With DFT-PBEsol, we obtain for ZrGeC2 [P3m1, trigonal] a lowest ω_opt(Γ) (< 0 if imaginary) of 118.7 cm⁻¹, a lattice thermal conductivity at 300 K, averaged over x, y and z of 44.53 W/(m·K), a lattice thermal conductivity κ⊥ (normal to c) at 300 K of 52.77 W/(m·K), a c-axis κ_lat at 300 K of 28.07 W/(m·K) and an isotropic average of the lattice thermal conductivity tensor at 300 K in the absence of isotopic disorder of 51.87 W/(m·K).

Calculations on CuIr2W [P4/mmm, tetragonal] (in the unit cell of WIr2Al) with DFT-r2SCAN yield a basal-plane ρλ of 5.650 10⁻¹⁶ Ω m² and a ρλ along the c-axis of 8.490 10⁻¹⁶ Ω m².

Calculations on SnCd3Se5 [C222, orthorhombic] with DD-RSH-CAM with spin-orbit coupling yield a calculated band gap Eg of 2.02 eV.

Calculations on NaCl-type SrSe (under an applied pressure of 6 GPa) with PET-OMat-S (machine-learned potential) yield a lattice thermal conductivity at 300 K, averaged over x, y and z of 25.12 W/(m·K) and an isotropic average of the lattice thermal conductivity tensor at 300 K in the absence of isotopic disorder of 26.99 W/(m·K).